## zinc gallium oxide (ZnGa2O4) in Fd-3m, cubic, temperature: 600
Boltzmann equation in PET-OMat, on a structure that the potential relaxed and DFT didn't results
average phonon thermal conductivity at 600 K from Boltzmann transport with an ML potential: 8.27 W/m·K
phonon thermal conductivity in the direction of highest conductivity at 600 K from Boltzmann transport calculations with an ML potential: 8.27 W/m·K
smallest principal value of the MLIP-based BTE lattice thermal conductivity tensor at 600 K: 8.27 W/m·K
ratio of maximum to minimum directional lattice thermal conductivity at 600 K from the Boltzmann transport equation with a machine learning interatomic potential: 1.00
isotropic average of κ_l at 600 K in the absence of isotopic disorder (MLFF-based Boltzmann transport calculation): 8.31 W/m·K
average phonon linewidth as a percentage of frequency at 600 K from a BTE calculation with a machine learning potential (MLP): 3.99 %

## PbFr2S3 in C2/m, monoclinic
r2SCAN+rVV10 results
average Bader charge of Fr: 0.83 e
average Bader charge of Pb: 1.17 e
average Bader charge of S: -0.94 e

## 3R-niobium(IV) sulfide, Nb 3d5/2 core level
DFT-HSE06 results
binding energy below the valence band edge: 202.18 eV

## Al3NiTi2 in P63/mmc, hexagonal
DFT-r2SCAN results
plasma energy: 2.47 eV
root-mean-square Fermi velocity: 2.51 ×10⁵ m/s
resistivity–mean free path product (ρλ): 22.3 ×10⁻¹⁶ Ω m²
ω_p,min: 2.11 eV
maximum plasma frequency: 3.07 eV
resistivity–mean free path product along the best axis: 15.9 ×10⁻¹⁶ Ω m²

## rhombohedral dibismuth triselenide
MS2 results
unit-cell parameter a: 4.128 angstrom
lattice parameter c: 30.087 angstrom
expt.: a = 4.14, c = 28.6 Å (Sb2Te3 type)

## Sr3BaS4 in P4/mmm, tetragonal
r2SCAN+rVV10 results
phonon free energy F_ph(50 K): 28 meV/atom
phonon free energy F_ph(100 K): 24 meV/atom
phonon free energy F_ph(200 K): 3 meV/atom
phonon free energy F_ph(298 K): -28 meV/atom
phonon free energy F_ph(600 K): -168 meV/atom
phonon free energy F_ph(1000 K): -413 meV/atom

## PdDy2BaO5 in P4/mbm, tetragonal, calculated at 300 K
DFT-r2SCAN results
cubic anharmonic force as a percentage of the harmonic force at classical thermal displacements: 15
percentage contribution of four-phonon processes to the scattering of heat-carrying phonons: 9
coherence contribution to lattice thermal conductivity in percent: 14

## VRh3 (110) (Pm-3m)/BaF2 (111) (Fm-3m)
r2SCAN+rVV10 with HSE06 band edges results
remark: this method failed a lab check: a barrier's change between two metals on one substrate
n-type Schottky barrier height: 2.63 eV
p-type Schottky barrier height: 6.21 eV

## Mo2TiS5Se in P3m1, trigonal
GFN1-xTB (tight binding) results
remark: doubtful: it relaxed to a cell whose proportions differ from the given one's by over 8%
incompressibility: 53 GPa

## CdZnS (Cd fraction 0.375) in P63mc, hexagonal, random alloy
DFT-HSE06 results
calculated band-gap energy (incl. SOC): 2.84 eV
calculated bowing constant of the band gap: 0.72 eV

## TaCl4F in I-4
r2SCAN+rVV10 results
cohesion energy calculated with SO coupling: 4.34 eV/atom

## La3As2Te in Immm, orthorhombic
r2SCAN+rVV10 results
average Bader charge of La: 1.62 e
average Bader charge of As: -1.76 e
average Bader charge of Te: -1.34 e

## CoPt (001) (P4/mmm)/ZrO2 (001) (P42/nmc), fit 2
r2SCAN+rVV10 with HSE06 band edges results
remark: this method failed a lab check: a barrier's change between two metals on one substrate
n-type Schottky barrier height: 1.32 eV
p-type Schottky barrier height: 4.38 eV

## PtPd12Fe3 in P4/mmm, tetragonal
DFT-r2SCAN results
nearest-neighbour bond length d(Fe–Pd): 2.68 angstrom
shortest Pd–Pd distance: 2.71 angstrom
nearest-neighbour bond length d(Pd–Pt): 2.74 angstrom

## C14H14N4O4 in P-1, triclinic
r2SCAN+rVV10 results
density of states effective mass for electrons: 6.3 m_e
conduction-band effective DOS at 300 K: 3.9e+20 cm⁻³
splitting between the lowest and second-lowest conduction bands: 2.01 eV
m_h* (DOS): 23 m_e
effective density of states in the valence band at 300 K: 2.7e+21 cm⁻³
energy separation between the two highest valence bands: 0.23 eV

## Zn2PtPdLa in Imm2, orthorhombic
DFT-r2SCAN results
5d orbital population per Pt atom (occupied states): 9.1
centre of gravity of the occupied Pt 5d states with respect to the Fermi energy: -3.45 eV
3d orbital population per Zn atom (occupied states): 10
centre of gravity of the occupied Zn 3d states with respect to the Fermi energy: -7.38 eV

## Mg23Y6Ge in Fm-3m, cubic
DFT-r2SCAN results
shear modulus: 24.3 GPa
Young's modulus: 61.6 GPa
ν: 0.27
ρ: 2.64 g/cm3
bulk modulus B: 44.3 GPa
elastic anisotropy index Aᵁ: 1.6

## HfZrO4 in Pc, Al on Zr's site next to Mg on Hf's site, an ordered alloy
PBE0 results
remark: the host may rearrange around Al_Zr–Mg_Hf(-1); Al_Zr–Mg_Hf can rearrange into a lower defect
metastable (−/2−) thermodynamic transition level above the valence band edge: 1.95 eV

## V2KCsCl8 in R-3, rhombohedral
r2SCAN+U+rVV10 results
atomic volume: 30.5 Å3/atom

## Ti3B2O in C2/c, monoclinic
r2SCAN-L results
near-Fermi-level density of states (DOS, window half-width ≈ 0.4 eV): 0.266 states/eV per atom

## HfGa3/AlGaN2 (0001)
DFT-r2SCAN results
interfacial energy γ: 1.05 J m⁻²

## InZr4C2Sb in P-6m2, hexagonal
DFT-r2SCAN results
principal EFG component V_zz at the Sb site: -23.4 ×10²¹ V/m²
antimony electric field gradient (EFG) asymmetry parameter: 0.00
modulus of the antimony nuclear quadrupole coupling e²Qq/h: 307 MHz
position of the highest-frequency peak in the antimony NQR spectrum: 92.0 MHz

## Cs2GeSe3 in C2/m
DFT-HSE06 results
calculated direct gap E_g^dir: 2.79 eV
calculated band-gap energy (incl. SOC): 2.66 eV

## YTaN2 in P63/mmc
DFT (LDA) results
near-Fermi-level density of states (DOS, window half-width ≈ 0.4 eV): 0.053 states/eV per atom